Computed values

At the r2SCAN+rVV10 level, rhombohedral NaSm2US6 (sodium samarium uranium sulfide) (R3, No. 146) shows a formation energy per atom of -1.9 eV/atom. At the PET-OMat-S (machine-learned potential) level, intermetallic ZrCo<sub>2</sub>In (Fm-3m) shows a formation energy per atom of -0.3 eV/atom. According to r2SCAN, TmPtScO5 (P-1) has a formation energy per atom of -2.7 eV/atom. At the r2SCAN0 level, pseudo-hollandite Cr<sub>5</sub>TlSe<sub>8</sub> shows a formation energy per atom of -1.0 eV/atom.